Crystal, Space group, System, Method, Lowest zone-center optical phonon frequency (negative if imaginary) [cm-1]
NaLiSrBr4, Cm, at 3 gigapascals, PET-OMAD-S (machine-learned potential), 41.86
CdZn2Se3, P3m1, -, DFT-r2SCAN, 37.17